DFT results

Ti₂Bi₅O₁₂ [C2/m] was studied in r2SCAN+rVV10, where its conventional cell volume (38 atoms) equals 528.0 Å³.
SnSi2Ge3 [Cm] was studied in PBEsol, where its conventional cell volume (24 atoms) equals 563.8 Å³.